DFT results

compound	functional	remark	result
crystalline WAlC<sub>2</sub> on an a-ZrO<sub>2</sub> substrate, with 7 O/nm² at the interface	r2SCAN with HSE06 band edges	a learned potential made the glass; doubtful	hole injection barrier 4.197 eV
crystalline W3HfN4 on amorphous HfO2 with 2 O/nm² between them	r2SCAN with HSE06 band edges	a learned potential made the glass; doubtful	hole injection barrier 3.875 eV
a-Be<sub>0.8</sub>Zr<sub>0.2</sub>O<sub>1.2</sub>/4H-SiC	r2SCAN with hybrid band edges	a learned potential made the glass	valence-band edge of 4H-SiC above that of Be<sub>0.8</sub>Zr<sub>0.2</sub>O<sub>1.2</sub> 2.47 eV
CuTa on an a-HfO<sub>2</sub> substrate	r2SCAN with HSE06 band edges	a learned potential made the glass; doubtful	hole injection barrier 3.947 eV
CaRu on amorphous ZrO2	r2SCAN with HSE06 band edges	a learned potential made the glass; doubtful	hole injection barrier 4.32 eV
a-Ta<sub>0.6</sub>Y<sub>0.4</sub>O<sub>2.1</sub>/GaN	r2SCAN with hybrid band edges	a learned potential made the glass	valence-band edge of GaN above that of Ta<sub>0.6</sub>Y<sub>0.4</sub>O<sub>2.1</sub> 1.19 eV
largely disordered Pd<sub>3</sub>Ba on an a-HfO<sub>2</sub> substrate, with 4.5 O/nm² at the interface	r2SCAN with HSE06 band edges	a learned potential made the glass; doubtful	hole injection barrier 3.249 eV
NbTa on an a-ZrO<sub>2</sub> substrate	r2SCAN with HSE06 band edges	a learned potential made the glass; doubtful	hole injection barrier 4.07 eV
Bi<sub>2</sub>Te<sub>3</sub> monolayer/Ti(11-20)	r2SCAN+rVV10 with HSE06 band edges	the sheet didn't stay whole; this method failed a lab check: a barrier's change between two contacts, against spectra	hole injection barrier 1.25 eV
a-Ba<sub>0.8</sub>Ti<sub>0.2</sub>O<sub>1.2</sub>/4H-SiC	r2SCAN with hybrid band edges	a learned potential made the glass	valence-band edge of 4H-SiC above that of Ba<sub>0.8</sub>Ti<sub>0.2</sub>O<sub>1.2</sub> 1.143 eV
amorphous Al0.9Y0.1O1.5 on 4H-SiC	r2SCAN with hybrid band edges	a learned potential made the glass	valence-band edge of 4H-SiC above that of Al<sub>0.9</sub>Y<sub>0.1</sub>O<sub>1.5</sub> 2.98 eV
Os on an a-Al<sub>2</sub>O<sub>3</sub> substrate	r2SCAN with HSE06 band edges	a learned potential made the glass; doubtful	hole injection barrier 3.874 eV
Ta<sub>3</sub>Zn on an a-HfO<sub>2</sub> substrate	r2SCAN with HSE06 band edges	a learned potential made the glass; doubtful	hole injection barrier 4.045 eV
a-Al<sub>0.7</sub>Mg<sub>0.3</sub>O<sub>1.35</sub>/4H-SiC	r2SCAN with hybrid band edges	a learned potential made the glass	valence-band edge of 4H-SiC above that of Al<sub>0.7</sub>Mg<sub>0.3</sub>O<sub>1.35</sub> 2.654 eV
crystalline Ag<sub>3</sub>Au on an a-HfO<sub>2</sub> substrate	r2SCAN with HSE06 band edges	a learned potential made the glass; doubtful	hole injection barrier 3.327 eV
a-Er<sub>2</sub>Ti<sub>2</sub>O<sub>7</sub>/GaN	r2SCAN with hybrid band edges	a learned potential made the glass; 4f levels left out	valence-band edge of GaN above that of Er<sub>2</sub>Ti<sub>2</sub>O<sub>7</sub> 0.986 eV